BaSrPt2 [P-6m2] by DFT (r2SCAN) → interband ε_2 at 0.5 eV 73, interband ε_2 at 0.75 eV 26, interband ε_2 at 1 eV 9.9, interband ε_2 at 1.25 eV 7.3, interband ε_2 at 1.5 eV 7.3, interband ε_2 at 2 eV 5.8
monoclinic BiRhTe (bismuth rhodium telluride) [P21/c] by DFT (r2SCAN) → interband ε_2 at 3 eV 19, interband ε_2 at 5 eV 6.9
double perovskite Sr2YIrO6 [Fm-3m] by DFT (r2SCAN) → interband ε_2 at 0.5 eV 2.0, interband ε_2 at 0.75 eV 0.39, interband ε_2 at 1 eV 0.08, interband ε_2 at 1.25 eV 0.01, interband ε_2 at 1.5 eV 0.00, interband ε_2 at 2 eV 0.26
monoclinic intermetallic Y2Ir2Al [C2/c] by DFT (r2SCAN) → interband ε_2 at 0.5 eV 63, interband ε_2 at 0.75 eV 42, interband ε_2 at 1 eV 33, interband ε_2 at 1.25 eV 29, interband ε_2 at 1.5 eV 24, interband ε_2 at 2 eV 16
tetragonal intermetallic TaRhPd6 [I4/mmm] by DFT (r2SCAN) → interband ε_2 at 3 eV 17, interband ε_2 at 5 eV 6.0
rhombohedral Sc3CF3 [R-3] by r2SCAN+rVV10 → interband ε_2 at 0.5 eV 13, interband ε_2 at 0.75 eV 0.76, interband ε_2 at 1 eV 3.1, interband ε_2 at 1.25 eV 7.2, interband ε_2 at 1.5 eV 7.2, interband ε_2 at 2 eV 2.2
orthorhombic YRhAs (yttrium rhodium arsenide) [Pnma] by DFT (r2SCAN) → interband ε_2 at 3 eV 13, interband ε_2 at 5 eV 8.1
trigonal ordered Ba0.5Ca0.5ZnGa [P-3m1] by DFT (r2SCAN) → interband ε_2 at 3 eV 11, interband ε_2 at 5 eV 4.9
monoclinic intermetallic La4CuAl [P21/m] by DFT (r2SCAN) → interband ε_2 at 0.5 eV 80, interband ε_2 at 0.75 eV 58, interband ε_2 at 1 eV 47, interband ε_2 at 1.25 eV 41, interband ε_2 at 1.5 eV 36, interband ε_2 at 2 eV 23
rhombohedral ordered Ca2Mg0.5Zn0.5In [R-3m] by DFT (r2SCAN) → interband ε_2 at 0.5 eV 98, interband ε_2 at 0.75 eV 45, interband ε_2 at 1 eV 18, interband ε_2 at 1.25 eV 11, interband ε_2 at 1.5 eV 12, interband ε_2 at 2 eV 16
RhIr2Sn4 [C2/m] by DFT (r2SCAN) → interband ε_2 at 0.5 eV 29, interband ε_2 at 0.75 eV 25, interband ε_2 at 1 eV 24, interband ε_2 at 1.25 eV 18, interband ε_2 at 1.5 eV 21, interband ε_2 at 2 eV 17
hexagonal Sc6CuSb2 (scandium copper antimonide) [P-62m] by DFT (r2SCAN) → interband ε_2 at 3 eV 11, interband ε_2 at 5 eV 7.2
tetragonal Sc2Sb (scandium antimonide) [I4/mmm] by DFT (r2SCAN) → interband ε_2 at 0.5 eV 27, interband ε_2 at 0.75 eV 22, interband ε_2 at 1 eV 16, interband ε_2 at 1.25 eV 15, interband ε_2 at 1.5 eV 11, interband ε_2 at 2 eV 8.0
orthorhombic intermetallic AgZn5 [Amm2] by DFT (r2SCAN) → interband ε_2 at 0.5 eV 79, interband ε_2 at 0.75 eV 38, interband ε_2 at 1 eV 18, interband ε_2 at 1.25 eV 22, interband ε_2 at 1.5 eV 36, interband ε_2 at 2 eV 38
La2Ir4GaSb3 [P-4m2] by DFT (r2SCAN) → interband ε_2 at 3 eV 12, interband ε_2 at 5 eV 8.8